Calculated properties

When MgHg3Zn2O6 [P3m1, No. 156] is calculated with vdW-DF-cx, the volume of the conventional unit cell (12 atoms) is 174.0 Å³ and the volume per atom is 14.50 Å³.
We ran r²SCAN on CoNi2Rh [I-4m2, No. 119] and found that its unit-cell volume (8 atoms) is 93.12 Å³ and its volume per atom is 11.64 Å³.
When Pb3ZnSnS5 [I4mm, No. 107] is calculated with GGA-PBEsol, the unit cell volume is 480.0 Å³ and the number of formula units Z is 2.
We ran HISS on Ca4CdAg3 [Im-3m] and found that its unit cell volume (16 atoms) is 436.9 Å³.
When Ca3Cd4 [I4/mmm, No. 139] is calculated with GGA-PBE, the unit-cell volume is 384.4 Å³ and the number of atoms in the cell is 14.
We ran PET-OMat-S (machine-learned potential) on Cu2HgBrCl2I [P1, No. 1] and found that its unit cell volume is 200.3 Å³ and its number of atoms in the cell is 7.
When AlSb [F-43m] is calculated with DFT-LDA, the unit-cell volume is 227.0 Å³ and the number of formula units Z is 4.
When In2MnHgF6 [Fm-3m] is calculated with PBEsol+U (remark: doubtful), the unit-cell volume is 665.2 Å³, the number of formula units Z is 4 and the volume per atom is 16.63 Å³.